Crystal, Space group, Case, Theory, Remark, Result
"amorphous SiNH (atomic ratio Si:N:H = 78:6:16, 2.285 g/cm3)", -, -, r2SCAN+rVV10, a learned potential made the glass, vibrational entropy (300 K) 2.10 k_B per atom; zero point energy E_ZP 88.5 meV per atom
UTl2Na3S6, C2/m, -, r2SCAN, -, energy above the convex hull 81 meV per atom; E_coh 3.65 eV per atom; DOS at E_F 0.20 per eV per atom; γ_bare 5.8 mJ/(mol K²); D_calc 5.22 g/cm³; formation enthalpy with spin-orbit coupling -1.091 eV per atom
Zn2CuF8, C2/m, -, r2SCAN, -, vibrational entropy at 50 K 20 J/(mol K); vibrational entropy at 100 K 69 J/(mol K); vibrational entropy at 200 K 177 J/(mol K); vibrational entropy at 298 K 264 J/(mol K); vibrational entropy at 600 K 439 J/(mol K); vibrational entropy at 1000 K 575 J/(mol K)
FrCaH3, Pm-3m, -, r2SCAN, -, vibrational entropy at 50 K 21.5 J/(mol K); vibrational entropy at 100 K 46.0 J/(mol K); vibrational entropy at 200 K 81.5 J/(mol K); vibrational entropy at 298 K 110.0 J/(mol K); vibrational entropy at 600 K 176.5 J/(mol K); vibrational entropy at 1000 K 234.5 J/(mol K)
Co2Cu2Ni3, C2/m, -, PBEsol+DMFT, -, γ_el 115.85 mJ/(mol K²)
Al5IrFe4, P4/mmm, ε_biax = -0.8% in the (001) plane, PBEsol+DMFT, -, γ_el 44.47 mJ/(mol K²)
Pt5Ca2P2, P4/mmm, -, r2SCAN, -, energy above the convex hull 86 meV per atom; E_coh 5.31 eV per atom; DOS at E_F 0.26 per eV per atom; γ_bare 5.49 mJ/(mol K²); D_calc 12.42 g/cm³; formation enthalpy with spin-orbit coupling -0.896 eV per atom
AlAgTe2, I-42d, -, r2SCAN+rVV10, -, vibrational entropy at 50 K 34.4 J/(mol K); vibrational entropy at 100 K 74.0 J/(mol K); vibrational entropy at 200 K 129.6 J/(mol K); vibrational entropy at 298 K 166.4 J/(mol K); vibrational entropy at 600 K 234.0 J/(mol K); vibrational entropy at 1000 K 284.4 J/(mol K)
Y3AgCd3Ga2, P-62m, -, r2SCAN, -, energy above the convex hull 0.0 meV per atom; E_coh 3.24 eV per atom; DOS at E_F 0.37 per eV per atom; γ_bare 7.83 mJ/(mol K²); D_calc 7.04 g/cm³
Tb2SrO4, Pnma, -, r2SCAN, -, vibrational entropy at 50 K 14.0 J/(mol K); vibrational entropy at 100 K 48.3 J/(mol K); vibrational entropy at 200 K 117.6 J/(mol K); vibrational entropy at 298 K 172.2 J/(mol K); vibrational entropy at 600 K 283.5 J/(mol K); vibrational entropy at 1000 K 370.3 J/(mol K)
Hg2RhMg2, I4/mmm, -, r2SCAN, -, energy above the convex hull 12 meV per atom; E_coh 2.27 eV per atom; DOS at E_F 0.33 per eV per atom; γ_bare 3.85 mJ/(mol K²); D_calc 9.76 g/cm³; formation enthalpy with spin-orbit coupling -0.327 eV per atom
GaInCuNiCo2Ti2, Pmm2, "double counting: fixed, bands: r2scan, kelvin: 600", r2SCAN+DMFT at 600 K with a fixed double counting, -, "smaller of the magnetic-ion shares of the valence and conduction band edge states in DMFT, taken as 0 when no gap exists or a wide band sets it 0.00 %; electronic heat capacity coefficient by DMFT 36.0 mJ/(mol K²)"